Computed values

HgPbSSe (P63mc); DFT-PBEsol; unit cell volume (Z = 2) 248.1 Å³
IrLi4O5 (P-1); DFT-r2SCAN; volume of the conventional unit cell 175.4 Å³; number of atoms in the cell 20; volume per atom 8.770 Å³
GaBi3Se6 (P21/m); r2SCAN+rVV10; unit cell volume 579.6 Å³; number of atoms in the cell 20; volume per atom 28.98 Å³
La6AsS5 (C2/m); r2SCAN+rVV10; volume of the conventional unit cell 622.6 Å³; number of atoms in the cell 24; volume per atom 25.94 Å³
Ag2SrS2 (C2/c); DFT-HSE06; cell volume 470.7 Å³; number of atoms in the cell 20; volume per atom 23.54 Å³
Cu3Ge (Pm-3m); DFT-r2SCAN; unit cell volume (4 atoms) 49.67 Å³
CuInRb2Cl6 (Fm-3m); DFT-PBEsol; unit cell volume (Z = 4) 997.5 Å³
Nb2RuN3 (P-3m1); DFT-r2SCAN; unit cell volume (6 atoms) 62.14 Å³; volume per atom 10.36 Å³